HSE06 + spin-orbit coupling predicts that p-type carriers in MgSiF6 (magnesium hexafluorosilicate) (R-3) (remark: The holes are so heavy that they may hop rather than move in bands, which the calculation assumes) has a peak thermoelectric power factor per relaxation time at room temperature of 19 ×10¹⁰ W/(m K² s), a peak thermoelectric power factor per relaxation time at 600 K of 21 ×10¹⁰ W/(m K² s) and a peak thermoelectric power factor per relaxation time at 900 K of 19 ×10¹⁰ W/(m K² s). PBEsol+DMFT gives Co3CuAl2 (P3m1) (P = 6 GPa) a highest long-lived on-site d-electron moment in the paramagnetic (PM) phase of 0.508 Bohr magnetons, a max. d-shell μ_inst of 1.497 Bohr magnetons and a quasiparticle mass enhancement factor m*/m_b of 1.761. HSE gives Na3Ni2RuO6 (C2/m) a calculated energy band gap of 1.85 eV. r²SCAN predicts that RhBO3 (R-3c) has a ΔE(VB1–VB2) of 0.00 eV. r²SCAN+rVV10 predicts that LiCaBi (Pnma) has a mean onsite force constant of the lithium atoms of 39 N/m, a mean onsite force constant of the calcium atoms of 56 N/m and a mean onsite force constant of the bismuth atoms of 76 N/m. r²SCAN gives Ni2RhAu (P4/mmm) a 3d-projected local density of states at the Fermi level per eV per nickel atom of 0.94, a 4d-projected local density of states at the Fermi level per eV per rhodium atom of 0.75 and a 5d-projected local density of states at the Fermi level per eV per gold atom of 0.14. HSE gives GeH6C2P2O6 (P63) a calculated energy band gap of 6.72 eV. r²SCAN predicts that MnFe2Ge3 (Cmmm) has a free-carrier plasma frequency of 2.97 eV, a root-mean-square Fermi velocity of 3.44 ×10⁵ m/s, a ρλ of 20.6 ×10⁻¹⁶ Ω m², a smallest principal plasma frequency of 2.65 eV, a maximum plasma frequency of 3.38 eV and a ρλ along the most favorable axis of 18.7 ×10⁻¹⁶ Ω m².